DFT results

## Ag2Cu7Sn3 (P3m1)
MACE-MPA-0 (machine-learned potential) results
volume of the unit cell: 188.4 Å³
number of formula units Z: 1
volume per atom: 15.70 Å³

## γ-PtBi2
MACE-MPA-0 (machine-learned potential) results
volume of the unit cell (Z = 3): 244.7 Å³
volume per atom: 27.19 Å³